CuF4Li in C2/m by DFT-r2SCAN → energy above the hull (EAH) 57 meV/atom, cohesive energy 3.63 eV per atom, mass density 3.80 g cm⁻³
PrAgAl2 in R-3m by anisotropic Eliashberg theory in r2SCAN → superconducting transition temperature from anisotropic Eliashberg theory in r2SCAN, including any correction for spin-orbit coupling 2.0 K